First-principles data

When Co5 Ir1 Ti6 (#71) is calculated with PBEsol+DMFT, the Sommerfeld coefficient is 55.74 mJ/(mol K²).

We ran r2SCAN meta-GGA on Au1 Cu5 (#38) and found that its distance to the convex hull is 49 meV/atom, its E_coh per atom is 3.79 eV atom⁻¹, its density of states at the Fermi level is 0.30 per eV per atom, its γ_bare is 4.20 mJ/(mol K²), its ρ is 11.29 g/cc and its formation energy E_f calculated with spin–orbit coupling (SOC) is 0.012 eV atom⁻¹.

When a (110) film of Co2 Ir3 W1 (~8 Å thick, indexed on the ordered crystal's axes, outermost Co replaced by Ni) is calculated with PBEsol+DMFT, the Sommerfeld coefficient is 32.004 mJ/(mol K²).

When Cu1 Ru5 Y6 (#65) is calculated with r2SCAN meta-GGA, the distance to the convex hull is 15 meV/atom, the E_coh per atom is 5.32 eV atom⁻¹, the density of states at the Fermi level is 0.51 per eV per atom, the γ_bare is 14.5 mJ/(mol K²) and the ρ is 7.75 g/cc.

We ran r2SCAN meta-GGA on O13 Te6 Zn1 (#148) and found that its entropy of lattice vibrations at 50 K is 48 J/(mol K), its entropy of lattice vibrations at 100 K is 144 J/(mol K), its entropy of lattice vibrations at 200 K is 324 J/(mol K), its entropy of lattice vibrations at 298 K is 470 J/(mol K), its entropy of lattice vibrations at 600 K is 774 J/(mol K) and its entropy of lattice vibrations at 1000 K is 1018 J/(mol K).

When Hf1 O6 Si2 (#15) is calculated with r2SCAN, harmonic, at constant volume, the r2SCAN harmonic phonon heat capacity at 298 K is 144.0 J/(mol K).

When β-Sr₂GeN₂ is calculated with r2SCAN, quasi-harmonic to first order, at constant pressure, with the electrons' part, if any, the Cp(300 K) from r2SCAN is 110.0 J/(mol K).

We ran PBEsol+DMFT on ZrTaTi2 (Fm-3m) and found that its Sommerfeld coefficient is 22.776 mJ/(mol K²).

When Y4SnTe3 (Cmmm) is calculated with r2SCAN+rVV10, the distance to the convex hull is 4 meV/atom, the E_coh per atom is 5.00 eV atom⁻¹, the density of states at the Fermi level is 0.36 per eV per atom, the γ_bare is 6.72 mJ/(mol K²), the ρ is 6.06 g/cc and the formation energy E_f calculated with spin–orbit coupling (SOC) is -1.455 eV atom⁻¹.

We ran r2SCAN+rVV10 on In₂(C₂O₄)(SeO₃)₂·4H₂O (#2) and found that its entropy of lattice vibrations at 50 K is 45 J/(mol K), its entropy of lattice vibrations at 100 K is 137 J/(mol K), its entropy of lattice vibrations at 200 K is 316 J/(mol K), its entropy of lattice vibrations at 298 K is 462 J/(mol K), its entropy of lattice vibrations at 600 K is 792 J/(mol K) and its entropy of lattice vibrations at 1000 K is 1084 J/(mol K).

When Al3 Ir1 Mo1 (#62) is calculated with PET-OMat, harmonic, on a structure that the potential relaxed and DFT didn't, the first phononic band gap edge ratio from a machine-learned interatomic potential (upper/lower, 1 when there is no gap) is 1, the zero-point energy from a machine-learned potential is 42.6 meV/atom and the vibrational entropy at 298 K from a machine-learning potential is 133.5 J/(mol K).

When Ge1 Si3 Sr2 Zn4 (#115) is calculated with r2SCAN meta-GGA, the distance to the convex hull is 36 meV/atom, the E_coh per atom is 3.08 eV atom⁻¹, the density of states at the Fermi level is 0.18 per eV per atom, the γ_bare is 4.2 mJ/(mol K²) and the ρ is 5.09 g/cc.

When Eu1 Mo1 O6 Sr2 (#14) is calculated with r2SCAN meta-GGA, the distance to the convex hull is 0.0 meV/atom, the E_coh per atom is 5.75 eV atom⁻¹, the density of states at the Fermi level is 0.31 per eV per atom, the γ_bare is 7.3 mJ/(mol K²) and the ρ is 6.00 g/cc.

When Ba2RhCuZn6 (Fm-3m) is calculated with r2SCAN meta-GGA, the distance to the convex hull is 56 meV/atom, the E_coh per atom is 2.47 eV atom⁻¹, the density of states at the Fermi level is 0.30 per eV per atom, the γ_bare is 7.2 mJ/(mol K²) and the ρ is 6.21 g/cc.

We ran r2SCAN+U on Fe1 O6 Sb1 V1 (#102) and found that its isochoric molar heat capacity at 50 K is 13.5 J/(mol K), its isochoric molar heat capacity at 100 K is 53.1 J/(mol K), its isochoric molar heat capacity at 200 K is 123.3 J/(mol K), its isochoric molar heat capacity at 298 K is 163.8 J/(mol K), its isochoric molar heat capacity at 600 K is 205.2 J/(mol K) and its isochoric molar heat capacity at 1000 K is 216.9 J/(mol K).

When B6 Nb5 (#65) is calculated with r2SCAN meta-GGA, the specific heat capacity at 300 K is 0.377 J/g·K and the electronic specific heat Cel is 2 J/(mol K).

When Cd2 Cs1 F6 (#162) is calculated with r2SCAN meta-GGA, the distance to the convex hull is 93 meV/atom, the E_coh per atom is 3.16 eV atom⁻¹, the density of states at the Fermi level is 0.48 per eV per atom, the γ_bare is 10.17 mJ/(mol K²) and the ρ is 4.11 g/cc.

We ran r2SCAN meta-GGA on Se19 Ti20 (#1) and found that its distance to the convex hull is 62 meV/atom, its E_coh per atom is 4.83 eV atom⁻¹, its density of states at the Fermi level is 0.30 per eV per atom, its γ_bare is 28.1 mJ/(mol K²) and its ρ is 5.85 g/cc.

We ran r2SCAN+rVV10 on glassy Sb–Se (45 at.% Sb and 55 at.% Se) (remark: a learned potential made the glass) and found that its lattice vibrational entropy at 300 K is 5.50 k_B per atom and its energy of zero-point motion is 21.2 meV/atom.

We ran r2SCAN meta-GGA on Bi1 Cu2 La3 O8 (#99) and found that its distance to the convex hull is 39 meV/atom, its E_coh per atom is 5.60 eV atom⁻¹, its density of states at the Fermi level is 0.05 per eV per atom, its γ_bare is 1.7 mJ/(mol K²), its ρ is 7.35 g/cc and its formation energy E_f calculated with spin–orbit coupling (SOC) is -2.382 eV atom⁻¹.

When ordered Al₀.₇₅Ga₀.₂₅N (#8) is calculated with r2SCAN meta-GGA, the average linear thermal expansion coefficient at 300 K is 2.936 ppm/K, the Grüneisen coefficient at a temperature of 300 K is 0.758, the heat capacity Cp at 300 K is 31.16 J/(mol K) and the entropy at 298.15 K is 22.72 J/(mol K).

We ran PBEsol+DMFT on Ca1 Fe2 P1 Si1 (#107) and found that its Sommerfeld coefficient is 13.395 mJ/(mol K²).

We ran r2SCAN meta-GGA on Al3 Ga1 P1 Sb3 (#6) and found that its lowest q = 0 optical phonon frequency ν_opt (minus sign if imaginary) is 62.83 cm^-1, its average linear thermal expansion coefficient at 300 K is 5.195 ppm/K, its Grüneisen coefficient at a temperature of 300 K is 0.689, its heat capacity Cp at 300 K is 180.88 J/(mol K) and its entropy at 298.15 K is 243.28 J/(mol K).

When B6 Fe3 Y2 (#65) is calculated with r2SCAN meta-GGA, the distance to the convex hull is 29 meV/atom, the E_coh per atom is 5.87 eV atom⁻¹, the density of states at the Fermi level is 0.30 per eV per atom, the γ_bare is 7.8 mJ/(mol K²) and the ρ is 5.74 g/cc.